Computed values

[EAM (force field)] AlCo3 (Fm-3m): frequency of the lowest Γ-point optical mode (negative values denote imaginary frequencies) = 257.4 cm⁻¹
[hybrid DFT (HSE06)] Mg2SrCs2S4 (C2/m), -0.8% biaxial strain parallel to (001): frequency of the lowest Γ-point optical mode (negative values denote imaginary frequencies) = 36.83 cm⁻¹
[DFT (PBEsol)] Al5GaSb6 (P3m1): frequency of the lowest Γ-point optical mode (negative values denote imaginary frequencies) = 30.64 cm⁻¹, average κL at room temperature = 31.61 W/m-K, lattice thermal conductivity κ⊥ (normal to c) at room temperature = 34.91 W/m-K, orientation-averaged phonon thermal conductivity at room temperature for isotopically pure material = 32.11 W/m-K
[DFT (r2SCAN)] CdNi4Yb (F-43m): frequency of the lowest Γ-point optical mode (negative values denote imaginary frequencies) = 126.0 cm⁻¹
[DFT (PBEsol)] InRh2Ta2 (I4/mmm): frequency of the lowest Γ-point optical mode (negative values denote imaginary frequencies) = 90.45 cm⁻¹
[DFT (r2SCAN)] BaLiIn3 (I-4m2): frequency of the lowest Γ-point optical mode (negative values denote imaginary frequencies) = 51.51 cm⁻¹
[hybrid DFT (HSE06)] Nb4Ge3Sn (Pm): frequency of the lowest Γ-point optical mode (negative values denote imaginary frequencies) = -86.68 cm⁻¹
[HISS] CaHfPt2Sn (I-4m2): frequency of the lowest Γ-point optical mode (negative values denote imaginary frequencies) = 82.43 cm⁻¹
[DFT (r2SCAN)] Sn2CdZnP2As2 (C2), +2% [001] uniaxial strain: frequency of the lowest Γ-point optical mode (negative values denote imaginary frequencies) = 62.05 cm⁻¹
[DFT-LDA] AlNiCo2 (P4/mmm), -3% [110] uniaxial strain: frequency of the lowest Γ-point optical mode (negative values denote imaginary frequencies) = 195.6 cm⁻¹
[MACE-MPA-0 (machine-learned potential)] Cd4SSe2Te (R3m), biaxially strained by +2% in the (10-10) plane, cell otherwise fixed: frequency of the lowest Γ-point optical mode (negative values denote imaginary frequencies) = 27.64 cm⁻¹
[MACE-MPA-0 (machine-learned potential)] Sc3InO6 (R-3): frequency of the lowest Γ-point optical mode (negative values denote imaginary frequencies) = 108.8 cm⁻¹